Formula  Symmetry  System  Theory  Theoretical VBM–CBM gap [eV]
monoclinic ReMo₂S₅Te  Cm  2D sheet, 1 ML  HSE06+D3(BJ)  0.0